trigonal Te(10-10)/cubic BaO(100) by r2SCAN+rVV10 -> work of separation 0.437 J/m2, shortest distance across the interface 2.03 angstrom, dipole-induced potential shift at the interface 1.47 eV
La2Ru2Ge2B (No. 12) by r2SCAN -> small-sphere absorption in water over the 400–700 nm range 13 μm²/μm³, small-sphere absorption in water over the 700–1350 nm range 5.8 μm²/μm³
HgZnSe2 (P3m1) by PET-OMAD-S (machine-learned potential) -> lowest optical phonon frequency at Γ (imaginary shown as negative) 19.79 cm⁻¹
Mg-Nb-Pt compound MgNbPt2 (No. 65) by r2SCAN -> calculated bandgap energy 0.00 eV
MnBr2F8 (P-1) by r2SCAN+rVV10 -> average volume per atom 14.3 Å^3/atom
Pd-Cu-In compound Pd9CuIn2 (No. 123) by r2SCAN -> In quadrupolar coupling magnitude 9.05 MHz, position of the highest-frequency peak in the indium NQR spectrum 1.51 MHz
Ta-V-Rh compound Ta2VRh9 (No. 123) by r2SCAN -> average Ta Bader charge 1.60 e, average V Bader charge 1.29 e, average Rh Bader charge -0.50 e
Zr4IrCu (I422) by r2SCAN -> ε′(633 nm) -5.1, ε_2 at 633 nm 21
Ca3Ga2As4 (calcium gallium arsenide) (No. 58), free carriers (electrons) by HSE06 with spin–orbit coupling -> thermoelectric power at room temperature and a carrier density of 1e+18 cm⁻³ -260 μV K⁻¹, thermoelectric power at room temperature and a carrier density of 1e+19 cm⁻³ -145 μV K⁻¹, thermoelectric power at room temperature and a carrier density of 1e+20 cm⁻³ -111 μV K⁻¹, thermoelectric power at room temperature and a carrier density of 1e+21 cm⁻³ -16 μV K⁻¹
Mn-Ni compound MnNi (No. 65) by LDA+SOC (remark: doubtful) -> magnetic moment 0.70 μB/atom
Pm-3m ScPt3(100) on Pm-3m RbCaF3(100) by r2SCAN+rVV10 (remark: this method failed a lab check: work of separation) -> work of separation 0.927 J/m2
BaPt4In (F-43m) by r2SCAN -> ΔE_f -0.60 eV/atom
L12 HfRh3 by r2SCAN -> ΔE_f -0.80 eV/atom
Fr2Zn3F8 (francium zinc fluoride) (No. 12) by r2SCAN -> ΔE_f -2.67 eV/atom
Rh-Pt-Cu compound RhPt5Cu2 (No. 55) by r2SCAN -> hyperbolic window width 0.00 eV, ⟨ε_2^inter⟩ (800–2500 nm) 72
WCr2 (Fd-3m) by r2SCAN (remark: metallic, and in good metals electrons carry most of the heat) -> bulk modulus divided by modulus of rigidity 3.84, longitudinal wave velocity 5.68 km/s, transverse sound velocity 2.50 km/s, average sound velocity 2.82 km/s, Debye temperature 358 K, minimum phonon thermal conductivity 1.1 W/(m K)
Hf5Sn3O (hafnium tin oxide) (No. 193) by r2SCAN -> average Hf Bader charge 1.24 e, average Sn Bader charge -1.58 e, average O Bader charge -1.47 e
Sc-Mg-In compound ScMgIn2 (No. 123) by r2SCAN -> ε′(633 nm) -4.0, ε_2 at 633 nm 31
AgCuIn2S4 (silver copper indium sulfide) (No. 121), hole carriers by r2SCAN with spin–orbit coupling (remark: The undoped crystal's own electrons and holes change the coefficient by 10 μV/K or more up to 10¹⁹ per cm³ at 600 K and up to 10²⁰ at 900 K, and the second set's often at heavier doping and lower temperature too. Those values, of which some even have their sign reversed, hang on the gap, and on giving electrons and holes the same relaxation time. r2SCAN usually makes a gap too narrow. HSE06 gives these bands a gap of 1.09 eV) -> thermoelectric power at 900 K and a carrier density of 1e+18 cm⁻³ -125 μV K⁻¹, thermoelectric power at 900 K and a carrier density of 1e+19 cm⁻³ -6 μV K⁻¹, thermoelectric power at 900 K and a carrier density of 1e+20 cm⁻³ 325 μV K⁻¹, thermoelectric power at 900 K and a carrier density of 1e+21 cm⁻³ 175 μV K⁻¹
double perovskite Ba2ZnMoO6, free carriers (electrons) by HSE06 with spin–orbit coupling -> thermoelectric power at 600 K and a carrier density of 1e+18 cm⁻³ -734 μV K⁻¹, thermoelectric power at 600 K and a carrier density of 1e+19 cm⁻³ -536 μV K⁻¹, thermoelectric power at 600 K and a carrier density of 1e+20 cm⁻³ -339 μV K⁻¹, thermoelectric power at 600 K and a carrier density of 1e+21 cm⁻³ -154 μV K⁻¹
Ag14AuTe (silver gold telluride) (No. 38) by r2SCAN -> tellurium electric field gradient (V_zz) 13.6 ×10²¹ V/m², tellurium electric field gradient (EFG) asymmetry parameter 0.35
CuSe (copper selenide) (No. 63) by r2SCAN+rVV10 -> L* value 67, CIELAB a* -6, b* (CIELAB color) 6, chroma C* 8
ZrRhAs (zirconium rhodium arsenide) (No. 62) by r2SCAN -> d_NN(Rh–As) 2.50 angstrom, d_NN(Zr–As) 2.77 angstrom
Ca2CdH6 (calcium cadmium hydride) (No. 139) by WC -> lowest optical phonon frequency at Γ (imaginary shown as negative) -267.3 cm⁻¹
Hf3Ru4Ge4 (hafnium ruthenium germanide) (No. 71) by r2SCAN -> lattice constant a 3.876 angstrom, length of lattice vector b 6.973 angstrom, unit cell dimension c 13.22 angstrom, density 11.44 g/cc, average nearest-neighbor distance 2.534 angstrom
Ba8Rh2Ag (C2/m) by r2SCAN -> ΔE_f -0.13 eV/atom
RbLiF3 (rubidium lithium fluoride) (No. 14) by HSE06 -> calculated minimum direct energy gap 2.69 eV, calculated fundamental gap including spin–orbit effects 2.68 eV
Ba3As14 (barium arsenide) (No. 14) by HSE06 -> calculated minimum direct energy gap 1.81 eV, calculated fundamental gap including spin–orbit effects 1.76 eV
V-Co-Ga compound VCoGa (No. 194) by r2SCAN -> small-sphere absorption in water over the 400–700 nm range 16 μm²/μm³, small-sphere absorption in water over the 700–1350 nm range 3.6 μm²/μm³
Zn2GaO2N (No. 36), Ni replacing Zn (Ni_Zn), equilibrated with the crystal's decomposition phases by r2SCAN with HSE06 band edges (remark: further charges may be stable) -> formation energy E_f of the defect with charge +1 for a Fermi level at the top of the valence band 1.56 eV, formation energy E_f of the defect with charge 0 for a Fermi level at the top of the valence band 2.74 eV
Sc-Ru-Ni-Zn compound ScRuNiZn (No. 216) by PBEsol -> electronic DOS in a window of about ±0.4 eV centered on the Fermi energy 0.700 states/eV per atom
Rh/ZnSe(110) by r2SCAN -> interfacial energy γ 1.27 J/m2